We ran r²SCAN on Cu1 In1 Zr2 in I4/mmm and found that its Im ε_inter at ħω = 3 eV is 15 and its Im ε_inter at ħω = 5 eV is 11.
When Ag1 F2 H1 in P63/mmc is calculated with GGA-PBEsol, the calculated bandgap is 1.40 eV.
When B6 Nb5 in Cmmm is calculated with r²SCAN, the minimum over directions of the phonon-limited resistivity ρ at 300 K (r2SCAN, with SOC correction if any) is 11.09 μΩ·cm.
We ran r²SCAN on B7 Cr1 Sc3 in Cmcm and found that its partial DOS of Sc 3d states at EF per eV and Sc atom is 0.33, its partial DOS of Cr 3d states at EF per eV and Cr atom is 0.45 and its partial DOS of B 2p states at EF per eV and B atom is 0.070.
We ran r2SCAN with HSE06 band edges on the O self-interstitial (O_i) in O10 Si3 Sr1 Y2 in P-1 (remark: further charges may be stable) and found that its number of unpaired electrons in the +1 charge state is 1, its number of unpaired electrons in the 0 charge state is 0.00, its number of unpaired electrons in the -1 charge state is 1 and its number of unpaired electrons in the -2 charge state is 0.00.
When the (11-20) surface of ZnO in P63mc (ending in ZnO over ZnO, from the bulk band edges) is calculated with HSE06, the conduction band minimum below the vacuum level is 4.50 eV. In the lab, ZnO (wurtzite, P63mc) shows a surface electron affinity of 4.57 eV (298 K).
When Al1 Au3 in Immm is calculated with HSE06, the calculated bandgap is 0.00 eV.
We ran r²SCAN on Am2 Ce1 O6 in P-3m1 and found that its magnetic moment at the Ce site is 0.07 μ_B and its magnetic moment at the Am site is 4.85 μ_B.
When C9H18ClN in P21 is calculated with r2SCAN+rVV10, the Bader partial charge averaged over C sites is 0.08 e, the Bader partial charge averaged over H sites is 0.06 e, the Bader partial charge averaged over N sites is -1.08 e and the Bader partial charge averaged over Cl sites is -0.79 e.
We ran r2SCAN+rVV10 on C4H7CuNO5 in P21/c and found that its Bader partial charge averaged over N sites is -1.11 e, its Bader partial charge averaged over H sites is 0.30 e, its Bader partial charge averaged over Cu sites is 1.20 e, its Bader partial charge averaged over C sites is 1.00 e and its Bader partial charge averaged over O sites is -1.24 e.
When Bi2 Mn1 O6 Sn1 in R3 (absolute temperature 300 K) is calculated with r2SCAN+U, the a-axis κph within one 100 nm crystallite is 2.2 W/mK, the b-axis lattice thermal conductivity of a single 100 nm grain is 2.2 W/mK and the c-axis lattice thermal conductivity of a single 100 nm grain is 2.0 W/mK.
When Ba2 K3 O6 Ru1 in C2/m is calculated with HSE06, the calculated bandgap is 2.95 eV.
When Al substituting for Sn (Al_Sn) in As4 Be2 Si1 Sn1 in I-4 (defect formation energy minimized over growth conditions) is calculated with r2SCAN with HSE06 band edges, the defect formation enthalpy with the Fermi energy at midgap is -0.15 eV.
We ran r²SCAN on Al3 N3 O1 Zn1 in P3m1 and found that its magnetic moment is 0.00 μB/atom.
When the (001) Ba4 O8 Te1 V2 surface in I-42d is calculated with r²SCAN (remark: perhaps lowered by a distortion), the specific surface energy is 0.54 J m⁻².
We ran GGA-PBEsol on Cd1 Cr2 Se4 in Fd-3m (constrained to the CdCr2S4 lattice) and found that its magnetic moment is 0.85 μB/atom. In experiments on unstrained Cd1 Cr2 Se4 (spinel, Fd-3m), the saturation moment per atom is 0.771 μB (4 K).
When Li4BiCoO6 in C2 is calculated with r2SCAN+U, the Bi 6s electron count per atom (filled states) is 1.0, the occupied Bi 6s band centre relative to the VBM is -8.85 eV, the Bi 6p electron count per atom (filled states) is 1.1, the occupied Bi 6p band centre relative to the VBM is -4.34 eV, the Co 3d electron count per atom (filled states) is 7.2 and the occupied Co 3d band centre relative to the VBM is -1.72 eV.
When Bi3 Cu3 Si2 in P1 is calculated with r2SCAN+rVV10, the E_form is 0.04 eV per atom.
We ran LDA on the (010) surface of Ca2PF in Pmmn (4.2 Å film) and found that its calculated bandgap is 1.05 eV.
When the H–vacancy complex (H_i–Va_In) in bixbyite In2O3 is calculated with HSE06 (remark: the host may rearrange around v_In–H_i(+2); v_In(+2) can rearrange into a lower defect; the host may rearrange around v_In(+2)), the binding energy of the complex (positive means attraction) for Fermi level at the host's own trapped hole's level is 0.58 eV.
We ran r²SCAN on Ba1 N4 Na3 O12 in R32 and found that its calculated width of the forbidden gap in the insulating spin sub-band is 3.63 eV.
We ran r2SCAN+rVV10 on LaVO4(001) covered by Pt(111) (remark: this method failed a lab check: work of separation) and found that its work of interfacial separation is 0.901 J m⁻².
We ran evGW@r2SCAN on Ge1 Pt1 S2 Se2 in Imm2 and found that its calculated bandgap is 1.28 eV.
When Bi2 Na2 Pa1 Se6 in C2/m is calculated with r2SCAN+rVV10, the magnitude of the spin contribution to the protactinium magnetic moment in the presence of SOC is 0.89 μ_B and the net spin moment with SOC is 0.92 μB per formula unit.